Simulation summary

We ran r²SCAN on LaZn2 (space group Imma) and found that its CIELAB lightness L* is 83, its CIELAB red-green coordinate a* is -3, its CIELAB yellow-blue coordinate b* is -1 and its CIELAB chroma is 3.

When the (103) surface of ordered Mg0.5Zn0.5Se (space group I-42d) is calculated with r²SCAN, the surface energy is 0.59 J/m^2.

We ran r²SCAN on N4SmTbY2 (space group P2/m) and found that its mean atomic volume is 15.1 Å³ per atom.

We ran r²SCAN on the (221) surface of Mg7Pd2Ga2 (space group C2/m) and found that its electron work function is 3.80 eV.